Calculated properties

HoRh (space group Pm-3m) | LAK | volume of the unit cell: 40.80 Å³ | number of formula units Z: 1
CoCuNi2 (space group I4/mmm) | r²SCAN | volume of the conventional unit cell: 86.84 Å³ | number of atoms in the cell: 8
Al2CdO4 (space group P-42m) | MACE-MPA-0 (machine-learned potential) | cell volume (Z = 1): 94.73 Å³
Bi4Sb2S3 (space group P-3m1) | optB88-vdW | unit cell volume (Z = 1): 269.4 Å³
MgGeO3 (space group C2/m) | MACE-MPA-0 (machine-learned potential) | cell volume V: 209.5 Å³ | number of formula units Z: 4
Ga3InN4 (space group P3m1) | r²SCAN | unit cell volume: 99.06 Å³ | number of atoms in the cell: 8 | volume per atom: 12.38 Å³
GaIn3N4 (space group P63mc) | MACE-MPA-0 (machine-learned potential) | volume of the unit cell: 238.3 Å³ | number of formula units Z: 2 | volume per atom: 14.89 Å³
NaScSe4Sr2 (space group Cmmm) | r²SCAN | volume of the conventional unit cell (16 atoms): 441.0 Å³
SrZn2GaGe (space group Fmm2) | HSEsol | unit cell volume: 393.5 Å³ | number of atoms in the cell: 20
CrCs2F6Rb (space group Fm-3m) | r²SCAN | volume of the unit cell (40 atoms): 771.1 Å³
HgCdAs4 (space group F222) | r²SCANh | cell volume V (24 atoms): 611.3 Å³
Pt2S6V (space group P-3m1) | rev-vdW-DF2 | unit cell volume (Z = 1): 163.4 Å³ | volume per atom: 18.16 Å³
Mg2SnZnO4 (space group P4/mmm) | RPBE | unit cell volume: 99.79 Å³ | number of formula units Z: 1
AsBiFr3Na2Rb (space group P3m1) | PET-MAD-S 1.6 (machine-learned potential) | cell volume V: 366.2 Å³ | number of formula units Z: 1
Hf6PtSn (space group P-3) | r²SCAN | volume of the unit cell: 490.0 Å³ | number of atoms in the cell: 24
CdHgTe2 (space group Cm) | Stillinger-Weber (force field) | cell volume: 812.1 Å³ | number of atoms in the cell: 24